Computed values

tetragonal Ca2Pt4InGe3 in P-4m2; r²SCAN; reflectance (450 nm) 46 %; reflectance (550 nm) 61 %; reflectance (633 nm) 64 %; reflectance (650 nm) 63 %
tetragonal AlGaAs2(112) [zincblende (110)]/tetragonal ZnSnP2(110) heterojunction, fit 3; r²SCAN+rVV10 with dielectric-dependent hybrid r²SCAN band edges (remark: not checked against measurements); valence offset (film less substrate) 0.02 eV; conduction offset (film less substrate) 0.10 eV
monoclinic BiFe2Cl8 in C2/m; r²SCAN+U+rVV10 shifted to the HSE06 gap; electronic permittivity 21.4; refractive index at 589 nm 1.94; birefringence at long wavelengths 5.459; birefringence at 589 nm 0.204; onset of direct absorption at 1 per μm 0.22 eV; theoretical onset above band gap 0.02 eV
tetragonal Ca5Pd2Au in I4/mcm, (110) surface plane, Pd-terminated, with 2 Ca beneath; r²SCAN; work function 3.0 eV
tetragonal TaVSi in P4/nmm; r²SCAN; volume 15 Å³/atom
rhombohedral Sc4Ir2PdGa in R-3m; r²SCAN; electrons per atom (filled shells, Sc 3d) 1.8; band centre from the Fermi level (filled shells, Sc 3d) -2.64 eV; electrons per atom (filled shells, Ir 5d) 8.1; band centre from the Fermi level (filled shells, Ir 5d) -2.91 eV; electrons per atom (filled shells, Pd 4d) 9.3; band centre from the Fermi level (filled shells, Pd 4d) -3.75 eV
orthorhombic Ta3Br7 in Cmce; r²SCAN+rVV10; elastic constant (C44) 17.1 GPa; elastic constant (C55) 25.1 GPa; elastic constant (C66) 13.9 GPa
rhombohedral RaSrO2 in R-3m; r²SCAN; mean Bader charge (Ra) 1.50 e; mean Bader charge (Sr) 1.56 e; mean Bader charge (O) -1.53 e